{"compound": "BaZn2Ge2", "space_group": "P4/nmm", "method": "r2SCAN", "imaginary part of the interband dielectric function at 0.5 eV": 37, "imaginary part of the interband dielectric function at 0.75 eV": 21, "imaginary part of the interband dielectric function at 1 eV": 12, "imaginary part of the interband dielectric function at 1.25 eV": 7.4, "imaginary part of the interband dielectric function at 1.5 eV": 7.8, "imaginary part of the interband dielectric function at 2 eV": 18}